{"compound": "NiPa2O6", "space_group": "P321", "method": "r2SCAN+U", "volume of the conventional unit cell (27 atoms) [Å³]": 363.1}
{"compound": "HfZrCuSi4", "space_group": "Cmcm", "method": "MACE-MPA-0 (machine-learned potential)", "volume of the conventional unit cell [Å³]": 441.7, "number of formula units Z": 4, "volume per atom [Å³]": 15.77}
{"compound": "W6Fe6C", "space_group": "Fd-3m", "method": "DFT-r2SCAN", "volume of the conventional unit cell [Å³]": 1337, "number of atoms in the cell": 104}
{"compound": "Mg2CdZnS4", "space_group": "Cm", "method": "PET-OMAD-S (machine-learned potential)", "volume of the conventional unit cell [Å³]": 355.2, "number of atoms in the cell": 16}
{"compound": "CsMgBr3", "space_group": "R-3m", "method": "DFT-r2SCAN", "volume of the conventional unit cell (hexagonal axes) [Å³]": 1463, "number of formula units Z": 9}
{"compound": "KBaP", "space_group": "F-43m", "method": "DFT-HSE06", "volume of the conventional unit cell (12 atoms) [Å³]": 444.2, "volume per atom [Å³]": 37.02}
{"compound": "Ta8VMo", "space_group": "Cm", "method": "MACE-MPA-0 (machine-learned potential)", "volume of the conventional unit cell (Z = 2) [Å³]": 349.7}
{"compound": "Pb2Al2O5", "space_group": "Pbcn", "method": "DFT-HSE06", "volume of the conventional unit cell (Z = 4) [Å³]": 571.7, "volume per atom [Å³]": 15.88}
{"compound": "HfSnS2Se2", "space_group": "P3m1", "method": "PBE+D3(BJ)", "volume of the conventional unit cell (Z = 1) [Å³]": 142.4}
{"compound": "Rh6GeAs3", "space_group": "P-6m2", "method": "DFT-r2SCAN", "volume of the conventional unit cell (Z = 1) [Å³]": 163.2}
{"compound": "CdZn4S3Se2", "space_group": "R3m", "method": "PBEsol+D3(BJ)", "volume of the conventional unit cell (hexagonal axes) [Å³]": 628.4, "number of atoms in the cell": 30}
{"compound": "C20H42S2", "space_group": "P-1", "method": "r2SCAN+rVV10", "volume of the conventional unit cell [Å³]": 485.1, "number of atoms in the cell": 64}
{"compound": "Cu3Au-type Pt3Zn", "method": "DFT (LDA)", "volume of the conventional unit cell (4 atoms) [Å³]": 56.79}
{"compound": "La2Mg4CoRh", "space_group": "Amm2", "method": "DFT-r2SCAN", "volume of the conventional unit cell (16 atoms) [Å³]": 369.9, "volume per atom [Å³]": 23.12}
{"compound": "K5H3F2", "space_group": "C2/m", "method": "rev-vdW-DF2", "volume of the conventional unit cell [Å³]": 403.6, "number of formula units Z": 2}
{"compound": "RuNi2Cu2", "space_group": "Imm2", "method": "DFT-PBEsol", "volume of the conventional unit cell (Z = 2) [Å³]": 114.2, "volume per atom [Å³]": 11.42}